{"compound": "BaNiCu2", "space_group": "R-3m", "method": "SCAN", "unit cell volume (hexagonal axes) [Å³]": 242.7, "number of formula units Z": 3}
{"compound": "barium copper oxide Ba₄Cu₂O₇", "space_group": "C2/m", "method": "r2SCAN", "unit cell volume [Å³]": 416.3, "number of atoms in the cell": 26}
{"compound": "NaGaTe2", "space_group": "I4/mcm", "method": "PBEsol", "unit cell volume [Å³]": 440.8, "number of formula units Z": 4, "volume per atom [Å³]": 27.55}
{"compound": "Pb₃SnS₂Se₂", "space_group": "Cmmm", "method": "rev-vdW-DF2", "unit cell volume [Å³]": 458.4, "number of atoms in the cell": 16}
{"compound": "Co2Ga4O9", "space_group": "C2/m", "method": "r2SCAN", "unit cell volume (Z = 4) [Å³]": 598.2}
{"compound": "titanium indium oxide TiIn₃O₆", "space_group": "R3", "method": "SevenNet-0 (machine-learned potential)", "unit cell volume (hexagonal axes) [Å³]": 382.9, "number of atoms in the cell": 30, "volume per atom [Å³]": 12.76}
{"compound": "gold thallium iodide AuTlI₄", "space_group": "C2/m", "method": "PBEsol", "unit cell volume [Å³]": 460.7, "number of formula units Z": 2}
{"compound": "TaPtSi", "space_group": "Pnma", "method": "r2SCAN+rVV10", "unit cell volume [Å³]": 179.5, "number of formula units Z": 4}
{"compound": "barium platinum phosphide BaPt₂P₄", "space_group": "Immm", "method": "PET-OMat-S (machine-learned potential)", "unit cell volume [Å³]": 284.0, "number of atoms in the cell": 14}
{"compound": "Ni3AgN", "space_group": "Pm-3m", "method": "r2SCAN", "unit cell volume (Z = 1) [Å³]": 54.55}
{"compound": "platinum rhodium oxide PtRh₃O₇", "space_group": "P-1", "method": "r2SCAN", "unit cell volume [Å³]": 235.6, "number of formula units Z": 2}
{"compound": "C4H3N3", "space_group": "Pc", "method": "PET-OMat-S+D3(BJ) (machine-learned potential)", "unit cell volume [Å³]": 220.1, "number of formula units Z": 2}
{"compound": "Mg2AgInSe4", "space_group": "I-42m", "method": "HSE06", "unit cell volume (16 atoms) [Å³]": 435.3}
{"compound": "Sc-Pt-Bi compound ScPtBi", "space_group": "F-43m", "method": "PBEsol", "unit cell volume (Z = 4) [Å³]": 268.0}
{"compound": "Cu2InAlS4", "space_group": "I-4", "method": "PBEsol", "unit cell volume (16 atoms) [Å³]": 308.5}
{"compound": "lithium bismuth hydride Li₃BiH", "space_group": "Immm", "method": "optB86b-vdW", "unit cell volume (20 atoms) [Å³]": 345.8}
{"compound": "indium gallium aluminum nitride In₂GaAlN₄", "space_group": "Pm", "method": "PET-MAD-S 1.6 (machine-learned potential)", "unit cell volume [Å³]": 105.2, "number of formula units Z": 1}
{"compound": "Hf-Cr compound Hf₅Cr", "space_group": "P4/mmm", "method": "PBEsol", "unit cell volume (6 atoms) [Å³]": 118.0, "volume per atom [Å³]": 19.67}
{"compound": "wurtzite indium monoarsenide", "space_group": "P6₃mc", "method": "LAK", "unit cell volume [Å³]": 120.1, "number of formula units Z": 2}
{"compound": "sodium pentazolate", "space_group": "Amm2", "method": "r2SCAN", "unit cell volume (Z = 2) [Å³]": 164.8}
{"compound": "WVN", "space_group": "R3m", "method": "PBEsol", "unit cell volume (hexagonal axes) [Å³]": 99.90, "number of formula units Z": 3, "volume per atom [Å³]": 11.10}
{"compound": "Ti₄CN₃", "space_group": "Pmmm", "method": "PET-OMAD-S (machine-learned potential)", "unit cell volume [Å³]": 75.32, "number of formula units Z": 1}
{"compound": "zinc tantalum nitride ZnTa₂N₄", "space_group": "Fd-3m", "method": "r2SCAN", "unit cell volume (Z = 8) [Å³]": 664.7}
{"compound": "wurtzite zinc telluride", "space_group": "P6₃mc", "method": "PET-OMAD-S (machine-learned potential)", "unit cell volume [Å³]": 112.1, "number of formula units Z": 2, "volume per atom [Å³]": 28.01}